DFT results

crystal  symmetry  method  remark  result
SiSe₂  Cc, No. 9  optB88-vdW  -  unit-cell volume (Z = 8) 661.1 Å³
WMoNb₃  Cmcm, No. 63  hybrid DFT (HSE06)  -  unit cell volume (Z = 4) 336.0 Å³; volume per atom 16.80 Å³
Hg₄Sr₂Ba  Immm, No. 71  hybrid DFT (HSE06)  -  unit cell volume 474.8 Å³; number of formula units Z 2
Cu₂CsIBr₂  Cmcm, No. 63  r2SCAN+rVV10  -  unit cell volume 716.9 Å³; number of atoms in the cell 24; volume per atom 29.87 Å³
AlDy  Pm3̄m, No. 221  BEEF-vdW  -  unit cell volume 48.20 Å³; number of atoms in the cell 2
NiRhMo₂  Pmmm, No. 47  DFT (PBEsol)  -  unit-cell volume 54.17 Å³; number of formula units Z 1
TiHfPb₂O₆  Pc, No. 7  DFT (r2SCAN)  -  cell volume V 271.8 Å³; number of atoms in the cell 20
VRb₂Se₅  C2, No. 5  hybrid DFT (HSE06)  not the ground state  unit cell volume 542.2 Å³; number of atoms in the cell 16; volume per atom 33.89 Å³
ZnCs₂O₂  I4/mmm, No. 139  r2SCAN+rVV10  -  conventional cell volume 259.9 Å³; number of formula units Z 2
CrLi₃H₆  C2/m, No. 12  hybrid DFT (HSE06)  -  cell volume 165.1 Å³; number of atoms in the cell 20
ε-InSe  -  r2SCAN+D3(BJ)  -  unit cell volume (8 atoms) 236.6 Å³
NiBaF₄  Cmc2₁, No. 36  hybrid DFT (HSE06)  -  volume of the conventional unit cell (24 atoms) 356.9 Å³